Computed values

monoclinic I6InU [C2/m, monoclinic] by r²SCAN+rVV10 → spin polarization of the current 91 %
tetragonal CaCo2Ge2 [I4/mmm, tetragonal] by r2SCAN → elastic stiffness C11 178 GPa, elastic stiffness C12 28.4 GPa, elastic stiffness C13 53.3 GPa, elastic stiffness C33 151 GPa, elastic stiffness C44 70.8 GPa, elastic stiffness C66 79.6 GPa
monoclinic AlAsIn2Se3 [Cm, monoclinic], evaluated at temperature T = 600 K by r²SCAN+rVV10 → a-axis lattice thermal conductivity 1.6 W/(m K), κph ∥ b 3.0 W/(m K), lattice thermal conductivity along the c axis 1.6 W/(m K)
monoclinic BaF8Hg2 [C2, monoclinic] by r²SCAN shifted to the HSE06 gap → refractive index in the long-wavelength limit 1.84, ε∞ 3.39, 589 nm refractive index 2.04, long-wavelength Δn 0.406, birefringence (λ = 589 nm) 0.682, direct-transition absorption onset at α = 1 × 10⁴ cm⁻¹ 2.32 eV
triclinic P4Ru, electrons as charge carriers by r²SCAN+SOC (remark: The undoped crystal's own electrons and holes change the coefficient by 10 μV/K or more up to 10¹⁸ per cm³ at 900 K, and the second set's often at heavier doping and lower temperature too. Those values hang on the gap, and on giving electrons and holes the same relaxation time. r2SCAN usually makes a gap too narrow. HSE06 gives these bands a gap of 1.92 eV) → maximum S²σ/τ at 300 K for abs(S) ≥ 100 μV/K 14 ×10¹⁰ W/(m K² s)
BaRu/a-Al2O3 stack by r2SCAN (remark: a learned potential made the glass; this method failed a lab check: effective work function on HfO₂) → effective metal work function 3.315 eV
cubic Cl6Cs2CuSc [Fm-3m, cubic] by r²SCAN+rVV10 → volume per atom 25.7 Å3/atom
hexagonal AsNb3Te3 [P63/m, hexagonal] by r2SCAN → a-axis resistivity at 300 K 220 uOhm cm, ρ (I ∥ c) at 300 K 78 uOhm cm
orthorhombic AlB12Co2TiV3 [Imm2, orthorhombic], compare: mixture by RPBE against the same mixture relaxed again → RPBE energy relative to the mixture of competing phases 29 meV per atom
orthorhombic CsGaSe2 [Immm, orthorhombic], under 8 GPa pressure by HSE06 → volume per atom 26.3 Å3/atom
LiNdGe [P-62m], holes by HSE06 → Seebeck coefficient at 300 K and a carrier concentration of 1e+18 cm⁻³ -31 μV K⁻¹, Seebeck coefficient at 300 K and a carrier concentration of 1e+20 cm⁻³ 76 μV K⁻¹, Seebeck coefficient at 300 K and a carrier concentration of 1e+21 cm⁻³ 56 μV K⁻¹
triclinic O24P6Ta3V [P1, triclinic] by r²SCAN+U shifted to the HSE06 gap → direct-transition absorption onset at α = 1 × 10⁴ cm⁻¹ 3.97 eV, calculated absorption threshold measured from the band-gap energy 0.57 eV, direct-transition absorption onset at α = 10 × 10⁴ cm⁻¹ 6.02 eV, 589 nm absorption coefficient due to k-conserving transitions 0.00 per μm, η_max of an ideal 0.5 μm thick solar cell (direct transitions only) 0.1 %